Simulation summary

LDA gives intermetallic Ta3Al in #223 a unit cell volume (8 atoms) of 134.0 Å³.
PBE predicts that Mn3RhC in P-4m2 has a unit cell volume of 57.65 Å³ and a number of formula units Z of 1.